First-principles data

Calculations on O3Te (No. 62) with SevenNet-l3i5 (machine-learned potential) yield a cell volume of 198.3 Å³, a number of formula units Z of 4 and a volume per atom of 12.39 Å³. Calculations on Ga3Nd3Ru2 (No. 63) with r2SCAN yield a cell volume (Z = 4) of 687.7 Å³ and a volume per atom of 21.49 Å³. Calculations on NbCo2 (Immm) with PET-OMat-S (machine-learned potential) yield a cell volume of 78.82 Å³ and a number of atoms in the cell of 6. Calculations on CuF6Np (No. 87) with r2SCAN yield a cell volume of 279.0 Å³ and a number of atoms in the cell of 16. With PBE, we obtain for Al2Ru (No. 139) a cell volume of 84.03 Å³, a number of formula units Z of 2 and a volume per atom of 14.01 Å³. Calculations on CdMg3O6Zn2 (No. 156) with r2SCAN yield a cell volume (Z = 1) of 150.2 Å³. With r2SCAN, we obtain for AsGa4PSb2 (No. 82) a cell volume of 397.9 Å³ and a number of formula units Z of 2. Calculations on MoPt2 (No. 71) with r2SCAN yield a cell volume (6 atoms) of 90.89 Å³ and a volume per atom of 15.15 Å³. Calculations on CrS4Ta (No. 187) with rev-vdW-DF2 yield a cell volume (6 atoms) of 106.3 Å³. With r2SCAN, we obtain for Pt12Sn3Ti (No. 123) a cell volume (Z = 1) of 256.0 Å³. Calculations on Ga4O9Sb2 (No. 55) with HSE06 yield a cell volume of 385.8 Å³, a number of atoms in the cell of 30 and a volume per atom of 12.86 Å³. Calculations on Mg2LaYSc2Pt4 (C222) with r2SCAN+SOC yield a cell volume (20 atoms) of 425.1 Å³ and a volume per atom of 21.25 Å³.